CsTl2PuI6 in R3 / r2SCAN+U / energy above the convex hull: 24 meV atom⁻¹ / ρ: 4.98 g/cm^3
SrGdCrO4 in I4mm / r2SCAN+U / energy above the convex hull: 15 meV atom⁻¹ / ρ: 6.75 g/cm^3
K6AmO6 in R-3 / r2SCAN meta-GGA / energy above the convex hull: 0.0 meV atom⁻¹ / cohesion energy: 3.68 eV/atom / ρ: 3.92 g/cm^3 / formation energy with SOC: -1.859 eV/atom
CsTlGeBr4 in I4mm / r2SCAN+rVV10 / energy above the convex hull: 54 meV atom⁻¹ / cohesion energy: 2.98 eV/atom / ρ: 4.82 g/cm^3 / formation energy with SOC: -1.075 eV/atom